Computed values

We ran r²SCAN with HSE06 band edges on a Mg<sub>Li</sub> center in monoclinic Li<sub>3</sub>SbO<sub>4</sub> (P2/c) (Wyckoff site 2e at 0, 0.07, 0.25, growth conditions giving the lowest defect formation energy) and found that its formation energy with Fermi level at valence band top (charge +1) is -2.90 eV and its formation energy with Fermi level at valence band top (charge -1) is 6.27 eV.
When trigonal Hf<sub>12</sub>N<sub>13</sub> (P31m) is calculated with DFT (r2SCAN), the magnetic moment is 0.00 μB per atom.
When monoclinic CaIn<sub>2</sub>F<sub>8</sub> (C2/m) is calculated with r²SCAN shifted to the HSE06 gap, the onset of direct absorption at 1 per μm is 6.51 eV, the calculated onset above band gap is 0.10 eV, the onset of direct absorption at 10 per μm is 7.40 eV, the direct absorption at 589 nm is 0.00 per μm and the efficiency of an ideal solar cell 0.5 μm thick by direct absorption is 0.0 %.
We ran DFT (r2SCAN) on tetragonal PmNpO<sub>4</sub> (P4/mbm) (remark: 4f levels left out) and found that its energy above hull is 8 meV/atom, its density is 9.12 g/cm³ and its net moment without 4f moments is 2 μB per formula unit.